NaLiTa$_{2}$O$_{6}$ (R3, #146); MACE-MPA-0 (machine-learned potential); cell volume V (hexagonal axes) 375.6 Å³; number of formula units Z 3
cubic Laves phase LuAl2 (Fd-3m); PET-MAD (a learned potential that was trained on r²SCAN), at its own relaxed structure and not DFT's; cell volume V (24 atoms) 459.8 Å³
ScAuS2 (R3m); MACE-MPA-0 (machine-learned potential); cell volume V (hexagonal axes) 253.6 Å³; number of formula units Z 3
Sc2Co2Al (Immm); DFT (PBEsol); cell volume V 153.5 Å³; number of atoms in the cell 10
Hf$_{2}$TiN$_{4}$ (C2/m, #12); r2SCAN meta-GGA; cell volume V 310.8 Å³; number of atoms in the cell 28; volume per atom 11.10 Å³
ordered Hf$_{3.5}$Zr$_{0.5}$V$_{3}$Fe$_{3}$W$_{2}$ (R3m, #160); DFT (PBEsol); cell volume V (hexagonal axes, 72 atoms) 1105 Å³
ZnSnAs$_{2}$ (P$\bar{4}$m2, #115); PET-OMat-S (machine-learned potential); cell volume V (4 atoms) 105.2 Å³
ordered Ta$_{0.8}$Nb$_{0.2}$C (I4/m, #87); r2SCAN meta-GGA; cell volume V 222.7 Å³; number of atoms in the cell 20
YCrW$_{2}$O$_{8}$ (P2/c, #13); r²SCAN+U; cell volume V 281.8 Å³; number of formula units Z 2
La$_{3}$Bi$_{2}$Se (P$\bar{3}$m1, #164); DFT (PBEsol); cell volume V 194.9 Å³; number of formula units Z 1
TlTaF$_{6}$ (R$\bar{3}$, #148); r²SCANh; cell volume V (hexagonal axes) 391.2 Å³; number of atoms in the cell 24
Cs$_{3}$NiO$_{2}$(O$_{2}$)$_{2}$ (P1, #1); r²SCAN+U; cell volume V 463.0 Å³; number of formula units Z 2